r²SCAN+rVV10 run on BaSF [No. 12] finished: unit cell volume (12 atoms) = 268.1 Å³
r²SCAN+U run on ZnNiFeGaO5 [P3m1] finished: volume of the unit cell = 94.68 Å³, number of atoms in the cell = 9
PET-MAD-S 1.6 (machine-learned potential) run on AuAg8 [No. 139] finished: cell volume (18 atoms) = 314.8 Å³, volume per atom = 17.49 Å³
GGA-PBEsol run on brookite TiO2 finished: volume of the unit cell (Z = 8) = 256.7 Å³, volume per atom = 10.70 Å³
PET-OMAD-S (machine-learned potential) run on LuIn3 [No. 221] finished: unit cell volume = 92.90 Å³, number of atoms in the cell = 4, volume per atom = 23.22 Å³
r²SCAN run on CuInGeSe4 [No. 82] finished: unit cell volume (14 atoms) = 360.1 Å³
GGA-PBEsol run on ZrCoSi [No. 63] (remark: doubtful: it relaxed to a cell whose proportions differ from the given one's by over 8%) finished: cell volume = 172.7 Å³, number of atoms in the cell = 12
PET-OMAD-S (machine-learned potential) run on monoclinic Cu2GeS3 finished: unit cell volume (24 atoms) = 429.7 Å³
optB86b-vdW run on Ca2CuO3 [No. 71] finished: volume of the unit cell = 148.8 Å³, number of formula units Z = 2
PET-MAD-S 1.6 (machine-learned potential) run on Ge4WSiO8 [No. 10] finished: volume of the conventional unit cell = 184.4 Å³, number of atoms in the cell = 14
r²SCAN+rVV10 run on As2Se6S6 [R32] finished: volume of the conventional unit cell (hexagonal axes) = 1195 Å³, number of formula units Z = 3
GGA-PBEsol run on GaO [No. 139] finished: unit cell volume (8 atoms) = 109.5 Å³, volume per atom = 13.69 Å³